- orthorhombic GaGe14VO32 (#65): r2SCAN+rVV10 volume of the unit cell 893.8 Å³, number of atoms in the cell 96
- hexagonal NaMgP (#186): PBE+D3(BJ) volume of the unit cell 141.7 Å³, number of formula units Z 2
- K8Cu3O8 (C2/m): DFT (r2SCAN) volume of the unit cell 766.8 Å³, number of atoms in the cell 38
- monoclinic MgLa2GeO6 (#12): DFT (r2SCAN) volume of the unit cell (Z = 2) 234.6 Å³
- hexagonal Pt4Sn5 (#194): r2SCAN+rVV10 volume of the unit cell (18 atoms) 374.4 Å³
- trigonal Y2In3Ga3N8 (#156): PET-OMAD-S (machine-learned potential) volume of the unit cell 232.4 Å³, number of formula units Z 1
- half-Heusler ZnNiSb: MACE-MPA-0 (machine-learned potential) volume of the unit cell (12 atoms) 212.9 Å³, volume per atom 17.74 Å³
- rhombohedral RuFe (#166): SevenNet-0 (machine-learned potential) (remark: not the ground state) volume of the unit cell (hexagonal axes) 72.97 Å³, number of atoms in the cell 6
- tetragonal K2Ag4CdF16 (#89): hybrid DFT (HSE06) volume of the unit cell (Z = 1) 373.8 Å³, volume per atom 16.25 Å³
- hexagonal Pt3Hg2Tl (#191): DFT-PBEsol volume of the unit cell 124.3 Å³, number of atoms in the cell 6
- TlSe (P-3m1): DFT (r2SCAN) volume of the unit cell 165.4 Å³, number of atoms in the cell 6, volume per atom 27.56 Å³
- monoclinic NiS2F2 (#12): rev-vdW-DF2 volume of the unit cell (Z = 2) 153.9 Å³, volume per atom 15.39 Å³
- Cs2NaBiCl6 (P-3m1): r2SCAN+rVV10 volume of the unit cell (10 atoms) 311.4 Å³
- orthorhombic Ca3Zn3Cd (#44): hybrid DFT (HSE06) volume of the unit cell (Z = 2) 369.5 Å³
- Bi2O2Se (I4/mmm): DFT (LDA) volume of the unit cell 183.1 Å³, number of formula units Z 2
- orthorhombic Ag3PS4 (#31): DFT (r2SCAN) volume of the unit cell 343.5 Å³, number of formula units Z 2
- LaBiSb (P4/nmm): r2SCAN+rVV10 volume of the unit cell 189.5 Å³, number of formula units Z 2, volume per atom 31.59 Å³
- calcite-type GaBO3 (R-3c): LAK volume of the unit cell (hexagonal axes, Z = 6) 263.7 Å³
- B1 LaAs: vdW-DF-cx volume of the unit cell (Z = 4) 232.1 Å³, volume per atom 29.02 Å³
- c-BP: DFT-PBEsol volume of the unit cell 92.38 Å³, number of atoms in the cell 8, volume per atom 11.55 Å³
- triclinic Na3LiRe4O16 (#2): hybrid DFT (HSE06) volume of the unit cell 406.8 Å³, number of formula units Z 1, volume per atom 16.95 Å³
- KPbInCl4 (I4mm): r2SCAN+rVV10 volume of the unit cell 484.8 Å³, number of formula units Z 2
- La2NiTiO6 (R-3): DFT (r2SCAN) (remark: not the ground state) volume of the unit cell (hexagonal axes, Z = 3) 360.9 Å³
- tetragonal BaMgSiS4 (#111): r2SCAN+rVV10 volume of the unit cell (Z = 2) 358.3 Å³